crystal; space group; expt.; functional; remark; formation enthalpy [eV per atom]
orthorhombic CaB2S4; Cccm; -; r2SCAN+rVV10; -; -1.14
NiIrSn2; Pmma; -; r²SCAN; -; -0.20
wurtzite indium antimonide; P6_3mc; InSb (ZnS type, F-43m): formation enthalpy = -30.7 kJ/mol (298 K); r2SCAN+D3(BJ); doubtful: it includes the strain energy of another functional's geometry; -0.21
monoclinic Ti6Ir2In; C2/m; -; r²SCAN; -; -0.52
tetragonal Cs4RbPu3O12; I4/mmm; -; r2SCAN+U; -; -2.41
trigonal MgAu2S2; P3_121; -; r2SCAN+rVV10; -; -0.65
Sc2Ta3Ir5; Pmma; -; r²SCAN; -; -0.80
Cs2Br5Cl12; C2/m; -; r2SCAN+rVV10; -; -0.59